Computed values

Calculations on conduction electrons in Li3AlMo2O14As2 (space group P-1) with r2SCAN + SOC yield a highest power factor over relaxation time (300 K) of 8.1 ×10¹⁰ W/(m K² s), a highest power factor over relaxation time (600 K) of 10 ×10¹⁰ W/(m K² s) and a highest power factor over relaxation time (900 K) of 9.2 ×10¹⁰ W/(m K² s).

With r2SCAN + SOC, we obtain for positive charge carriers (holes) in La2SrO4 (space group Fd-3m) (remark: The holes are so heavy that they may hop rather than move in bands, which the calculation assumes) a highest power factor over relaxation time (300 K) of 18 ×10¹⁰ W/(m K² s), a highest power factor over relaxation time (600 K) of 18 ×10¹⁰ W/(m K² s) and a highest power factor over relaxation time (900 K) of 18 ×10¹⁰ W/(m K² s).

Calculations on conduction electrons in BiSrO3 (space group C2/c) with r2SCAN + SOC (remark: The undoped crystal's own electrons and holes change the coefficient by 10 μV/K or more up to 10¹⁸ per cm³ at 900 K, and the second set's often at heavier doping and lower temperature too. Those values hang on the gap, and on giving electrons and holes the same relaxation time. r2SCAN usually makes a gap too narrow. HSE06 gives these bands a gap of 1.29 eV) yield a highest power factor over relaxation time (with a coefficient of at least 100 microvolt per K, 600 K) of 17 ×10¹⁰ W/(m K² s).

Calculations on conduction electrons in SnCu2Te3 (space group Imm2) with r2SCAN + SOC (remark: The undoped crystal's own electrons and holes change the coefficient by 10 μV/K or more up to 10²⁰ per cm³ at 300 K, up to 10²⁰ at 600 K and up to 10²⁰ at 900 K, and the second set's often at heavier doping and lower temperature too. Those values hang on the overlap, and on giving electrons and holes the same relaxation time. r2SCAN can close a real gap. HSE06 gives these bands no gap) yield a highest power factor over relaxation time (300 K) of 9.1 ×10¹⁰ W/(m K² s), a highest power factor over relaxation time (600 K) of 27 ×10¹⁰ W/(m K² s) and a highest power factor over relaxation time (900 K) of 36 ×10¹⁰ W/(m K² s).

With r2SCAN + SOC, we obtain for conduction electrons in Bi2GeS4 (space group R-3m) (remark: The undoped crystal's own electrons and holes change the coefficient by 10 μV/K or more up to 10¹⁸ per cm³ at 600 K and up to 10¹⁹ at 900 K, and the second set's often at heavier doping and lower temperature too. Those values hang on the gap, and on giving electrons and holes the same relaxation time. r2SCAN usually makes a gap too narrow. HSE06 gives these bands a gap of 0.73 eV) a highest power factor over relaxation time (300 K) of 2.8 ×10¹⁰ W/(m K² s), a highest power factor over relaxation time (600 K) of 6.4 ×10¹⁰ W/(m K² s) and a highest power factor over relaxation time (900 K) of 20 ×10¹⁰ W/(m K² s).

Calculations on positive charge carriers (holes) in ReLa3O8 (space group Cmcm) with HSE06 + SOC yield a highest power factor over relaxation time (300 K) of 15 ×10¹⁰ W/(m K² s), a highest power factor over relaxation time (600 K) of 23 ×10¹⁰ W/(m K² s) and a highest power factor over relaxation time (900 K) of 22 ×10¹⁰ W/(m K² s).

Calculations on positive charge carriers (holes) in 9R-barium metasilicate with HSE06 + SOC yield a highest power factor over relaxation time (300 K) of 5.1 ×10¹⁰ W/(m K² s), a highest power factor over relaxation time (600 K) of 12 ×10¹⁰ W/(m K² s) and a highest power factor over relaxation time (900 K) of 17 ×10¹⁰ W/(m K² s).

With HSE06 + SOC, we obtain for conduction electrons in ZnCdTe2 (space group Cm) a highest power factor over relaxation time (300 K) of 1.3 ×10¹⁰ W/(m K² s), a highest power factor over relaxation time (600 K) of 3.6 ×10¹⁰ W/(m K² s) and a highest power factor over relaxation time (900 K) of 8.7 ×10¹⁰ W/(m K² s).

Calculations on positive charge carriers (holes) in iridarsenite (iridium diarsenide) with r2SCAN + SOC (remark: The undoped crystal's own electrons and holes change the coefficient by 10 μV/K or more up to 10¹⁸ per cm³ at 900 K, and the second set's often at heavier doping and lower temperature too. Those values hang on the gap, and on giving electrons and holes the same relaxation time. r2SCAN usually makes a gap too narrow. HSE06 gives these bands a gap of 1.28 eV) yield a highest power factor over relaxation time (with a coefficient of at least 100 microvolt per K, 300 K) of 25 ×10¹⁰ W/(m K² s).

With r2SCAN + SOC, we obtain for conduction electrons in GeAsS (space group Pnna) a highest power factor over relaxation time (300 K) of 15 ×10¹⁰ W/(m K² s), a highest power factor over relaxation time (600 K) of 34 ×10¹⁰ W/(m K² s) and a highest power factor over relaxation time (900 K) of 44 ×10¹⁰ W/(m K² s).

Calculations on positive charge carriers (holes) in Cr2PbK2O8 (space group R-3m) with r2SCAN + SOC (remark: The holes are so heavy that they may hop rather than move in bands, which the calculation assumes) yield a highest power factor over relaxation time (300 K) of 17 ×10¹⁰ W/(m K² s), a highest power factor over relaxation time (600 K) of 19 ×10¹⁰ W/(m K² s) and a highest power factor over relaxation time (900 K) of 18 ×10¹⁰ W/(m K² s).

With r2SCAN + SOC, we obtain for holes in YWB4 (space group Pbam) (remark: The undoped crystal's own electrons and holes change the coefficient by 10 μV/K or more up to 10¹⁸ per cm³ at 300 K, up to 10¹⁹ at 600 K and up to 10²⁰ at 900 K, and the second set's often at heavier doping and lower temperature too. Those values, of which some even have their sign reversed, hang on the gap, and on giving electrons and holes the same relaxation time. r2SCAN usually makes a gap too narrow. HSE06 gives these bands a gap of 0.44 eV) a highest power factor over relaxation time (300 K) of 13 ×10¹⁰ W/(m K² s), a highest power factor over relaxation time (600 K) of 28 ×10¹⁰ W/(m K² s) and a highest power factor over relaxation time (900 K) of 43 ×10¹⁰ W/(m K² s).

Calculations on conduction electrons in AlMgAgF6 (space group P-31c) with r2SCAN + SOC yield a highest power factor over relaxation time (300 K) of 3.1 ×10¹⁰ W/(m K² s) and a highest power factor over relaxation time (900 K) of 17 ×10¹⁰ W/(m K² s).

With HSE06 + SOC, we obtain for conduction electrons in Sc2CaSe4 (space group P2/m) a highest power factor over relaxation time (300 K) of 7.2 ×10¹⁰ W/(m K² s), a highest power factor over relaxation time (600 K) of 24 ×10¹⁰ W/(m K² s) and a highest power factor over relaxation time (900 K) of 46 ×10¹⁰ W/(m K² s).

With HSE06 + SOC, we obtain for electrons in Hf2TiPd4As4 (space group Pm) a highest power factor over relaxation time (300 K) of 2.8 ×10¹⁰ W/(m K² s), a highest power factor over relaxation time (600 K) of 5.6 ×10¹⁰ W/(m K² s) and a highest power factor over relaxation time (900 K) of 5.8 ×10¹⁰ W/(m K² s).

Calculations on conduction electrons in HgAg2GeTe2Se2 (space group C2) with HSE06 + SOC yield a highest power factor over relaxation time (300 K) of 4.1 ×10¹⁰ W/(m K² s), a highest power factor over relaxation time (600 K) of 14 ×10¹⁰ W/(m K² s) and a highest power factor over relaxation time (900 K) of 28 ×10¹⁰ W/(m K² s).